{"compound": "tetragonal Ti4O5(101) on tetragonal Ba4Sb2O(101)", "method": "r2SCAN+rVV10 with HSE06 band edges", "remark": "this method failed a lab check: a barrier's change between two metals on one substrate", "n-type SBH [eV]": -0.226, "p-type SBH [eV]": 1.18}
{"compound": "YAlO3 (yttrium orthoaluminate)", "space_group": "Pnma", "method": "BEEF-vdW", "isotropic shear modulus [GPa]": 114, "Young's modulus of a randomly oriented polycrystal [GPa]": 285, "polycrystalline Poisson's ratio ν": 0.248, "C11 [GPa]": 294, "C12 [GPa]": 130, "C13 [GPa]": 110}
{"compound": "cubic ScAl3(100)/orthorhombic BaTiO3(100) junction", "method": "r2SCAN+rVV10", "remark": "this method failed a lab check: work of separation", "work of separation W_sep [J m⁻²]": 2.35}
{"compound": "Sm2SiO4Te", "space_group": "Pbcm", "method": "r²SCAN", "mean Bader charge on samarium atoms [e]": 2.13, "mean Bader charge on silicon atoms [e]": 3.29, "mean Bader charge on oxygen atoms [e]": -1.60, "mean Bader charge on tellurium atoms [e]": -1.16}
{"compound": "TlF (thallium(I) fluoride)", "space_group": "P6_3/mmc", "method": "TASK", "calculated smallest valence-to-conduction band gap at the same k-point [eV]": 4.762}
{"compound": "Co2MnSn", "space_group": "Fm-3m", "system": "neutral Mn vacancy, Mn-rich", "method": "r²SCAN", "remark": "ends as Co on Mn's site beside a vacancy of Co", "ΔEf without atomic relaxation [eV]": 2.78, "ΔM_net [Bohr magnetons]": 1.1}
{"compound": "Sr2CdSbP", "space_group": "Cmc2_1", "method": "r2SCAN+rVV10", "principal component of the electric field gradient at the cadmium site [×10²¹ V/m²]": -5.22, "asymmetry parameter of the electric field gradient at Cd": 0.59, "principal component of the electric field gradient at the antimony site [×10²¹ V/m²]": -21.8, "asymmetry parameter of the electric field gradient at Sb": 0.70, "Sb quadrupolar coupling magnitude [MHz]": 286, "maximum antimony nuclear quadrupole resonance (NQR) frequency [MHz]": 79.6}
{"compound": "KNaPrNbO5", "space_group": "P4/nmm", "method": "r²SCAN", "pressure coefficient dω/dp of the highest optical phonon [cm-1/GPa]": 9.2, "Gruneisen parameter of the highest phonon mode": 0.91, "smallest Gruneisen parameter of phonon modes at 50 cm-1 and above": 0.12, "volumetric elastic modulus [GPa]": 80}
{"compound": "Rb4In2S5", "space_group": "P-1", "method": "r2SCAN+rVV10", "per-atom electron population of the occupied Rb(4p) states": 6.0, "VBM-referenced center of mass of the occupied Rb 4p partial DOS [eV]": -10.23, "per-atom electron population of the occupied In(5s) states": 0.9, "VBM-referenced center of mass of the occupied In 5s partial DOS [eV]": -5.80, "per-atom electron population of the occupied In(5p) states": 1.6, "per-atom electron population of the occupied S(3p) states": 5.0}
{"compound": "Ta5RuRh4", "space_group": "P4/mmm", "method": "r²SCAN", "per-atom electron population of the occupied Ta(5d) states": 3.9, "centre of gravity of the occupied Ta 5d states with respect to the Fermi energy [eV]": -2.77, "per-atom electron population of the occupied Ru(4d) states": 7.3, "centre of gravity of the occupied Ru 4d states with respect to the Fermi energy [eV]": -2.94, "per-atom electron population of the occupied Rh(4d) states": 8.2, "centre of gravity of the occupied Rh 4d states with respect to the Fermi energy [eV]": -3.22}
{"compound": "MgZn2Te3", "space_group": "Cc", "method": "r2SCAN+rVV10 with HSE06 band edges", "p-type doping limit above the VBM [eV]": -0.20, "EC − EF at the n-type dopability limit [eV]": 0.48}
{"compound": "In2CrVO6", "space_group": "R3", "method": "r2SCAN+U shifted to the HSE06 gap", "refractive index at 589 nm (E ⊥ c)": 2.23, "refractive index along the c axis at 589 nm": 2.18}
{"compound": "Cu2SnS2", "space_group": "Pm", "method": "r²SCAN", "CBM effective mass [mₑ]": 0.40}
{"compound": "TiAlCoCu2", "space_group": "Cmcm", "method": "TM", "DOS within ~0.4 eV of EF [states/eV per atom]": 0.314, "spin polarization near the Fermi level [%]": 42.48, "maximum spin magnetic moment on a single atom [Bohr magnetons]": 0.988}
{"compound": "double perovskite Sr2NdBiO6", "method": "HSE", "remark": "4f levels left out", "calculated minimum direct band gap [eV]": 3.89, "calculated Eg^SOC [eV]": 3.58, "calculated direct band gap with SOC [eV]": 3.91}
{"compound": "LiCu3Tc6Te3S8", "space_group": "R-3c", "method": "r²SCAN", "volume per atom [Å³/atom]": 22.4}
{"compound": "Ba4InSbO8", "space_group": "Cmmm", "method": "r2SCAN+rVV10", "formation energy [eV atom⁻¹]": -2.64}
{"compound": "Bi2WO4(TeO3)2", "space_group": "C2/c", "method": "r2SCAN+rVV10 and r2SCAN", "vibrational frequency with the highest IR intensity [cm^-1]": 547, "infrared intensity IIR of the strongest IR-active phonon [km/mol]": 4192, "total integrated IR intensity [km/mol]": 17096, "highest longitudinal-optic (LO) polar mode frequency [cm^-1]": 899}
{"compound": "F-43m TiNiSn(110) on I-42d AgAlSe2(101)", "method": "r2SCAN+rVV10", "work of separation W_sep [J m⁻²]": 1.66, "shortest distance across the interface [angstrom]": 2.39, "interface dipole barrier [eV]": -0.140}
{"compound": "La2MgIr2", "space_group": "C2/c", "method": "r²SCAN", "per-atom electron population of the occupied La(5d) states": 2.3, "centre of gravity of the occupied La 5d states with respect to the Fermi energy [eV]": -2.54, "per-atom electron population of the occupied La(4f) states": 0.2, "centre of gravity of the occupied La 4f states with respect to the Fermi energy [eV]": -2.05, "per-atom electron population of the occupied Ir(5d) states": 8.1, "centre of gravity of the occupied Ir 5d states with respect to the Fermi energy [eV]": -2.54}
{"compound": "Nb3V3Sb2", "space_group": "Pmm2", "method": "r²SCAN", "L* (CIELAB colour)": 82, "CIE a*": 0.00, "CIE 1976 b* coordinate": 3, "chroma in the CIE L*a*b* colour space": 3}
{"compound": "Sr2GaSi", "space_group": "Amm2", "method": "r²SCAN", "volume per atom [Å³/atom]": 29.4}
{"compound": "RhAl3", "space_group": "Pm-3n", "method": "r²SCAN", "volume per atom [Å³/atom]": 14.5}
{"compound": "Y2RhIrSi2", "space_group": "Pmc21", "method": "r²SCAN", "volume-normalized absorption cross section of a small nanosphere in water (400–700 nm) [μm²/μm³]": 14, "volume-normalized absorption cross section of a small nanosphere in water (700–1350 nm) [μm²/μm³]": 6.1}
{"compound": "VSn3SSe7", "space_group": "Pm", "method": "r2SCAN+D3(BJ)", "lattice parameter a [angstrom]": 6.117, "lattice parameter b [angstrom]": 3.720, "c [angstrom]": 13.08, "theoretical density [g/cm³]": 5.534, "avg. NN distance rNN [angstrom]": 2.593, "β (conventional cell) [°]": 90.69}
{"compound": "MgTiTa", "space_group": "P4/nmm", "method": "r²SCAN", "Ti quadrupolar coupling magnitude [MHz]": 7.38, "maximum titanium nuclear quadrupole resonance (NQR) frequency [MHz]": 1.58, "principal component of the electric field gradient at the tantalum site [×10²¹ V/m²]": 12.3, "asymmetry parameter of the electric field gradient at Ta": 0.00, "Ta quadrupolar coupling magnitude [MHz]": 940, "maximum tantalum nuclear quadrupole resonance (NQR) frequency [MHz]": 201}
{"compound": "TlPbInCl6", "space_group": "P312", "method": "r2SCAN+rVV10", "In quadrupolar coupling magnitude [MHz]": 3.25, "maximum indium nuclear quadrupole resonance (NQR) frequency [MHz]": 0.541, "principal component of the electric field gradient at the chlorine site [×10²¹ V/m²]": 9.99, "asymmetry parameter of the electric field gradient at Cl": 0.81, "Cl quadrupolar coupling magnitude [MHz]": 19.7, "maximum chlorine nuclear quadrupole resonance (NQR) frequency [MHz]": 10.9}
{"compound": "interface of β-(InxGa1−x)2O3 (x = 0.125) with β-Al1.25In0.25Ga0.5O3 on β-Ga2O3(001)", "method": "a dielectric-dependent hybrid+SOC", "remark": "this method failed a lab check: barrier for holes", "valence band offset Ev(β-In0.25Ga1.75O3) − Ev(β-Al1.25In0.25Ga0.5O3) [eV]": 0.227}
{"compound": "Y2MgPd2", "space_group": "Immm", "method": "r²SCAN", "closest Pd–Pd contact distance [angstrom]": 2.72, "dNN(Mg–Pd) [angstrom]": 2.73, "dNN(Y–Pd) [angstrom]": 2.94}
{"compound": "TiSi", "space_group": "Cmcm", "system": "dilute Ru solute", "method": "r²SCAN", "remark": "it replaces Ti", "enthalpy of solution at saturation [eV]": 1.37, "change in volume on solute incorporation [Å³ per solute atom]": -3.1}
{"compound": "amorphous Hf65Al35 oxynitride with 50% N", "method": "r2SCAN+rVV10", "remark": "a learned potential made the glass", "average Al Born effective charge Z* [e]": 2.94, "average Hf Born effective charge Z* [e]": 4.68, "average N Born effective charge Z* [e]": -3.10, "average O Born effective charge Z* [e]": -2.51}
{"compound": "LuHAt2", "space_group": "P6_3/mmc", "method": "HSE06+D3", "remark": "without LO-TO splitting", "highest optical phonon frequency at Γ [cm^-1]": 857}